{"formula": "cotunnite-type plumbous bromide(100) surface", "sg": "Pnma, no. 62", "case": "Br-terminated, with Br and Pb beneath, from the bulk band edges", "xc": "r²SCAN+rVV10", "surface ionization energy [eV]": 7.36}